According to r²SCAN+D3(BJ), AlSe (aluminum monoselenide) in C2/m (remark: doubtful: two programs disagree under rev-vdW-DF2) has a unit-cell edge length c of 5.728 Å.